Calculated properties

| crystal | space group | theory | net moment [μB/formula unit] |
|---|---|---|---|
| TlBa2Sr2V3O12 | I41/acd | r2SCAN meta-GGA | 0.00 |
| Cs5PtBi2 | R-3m | r²SCAN+rVV10 | 0.00 |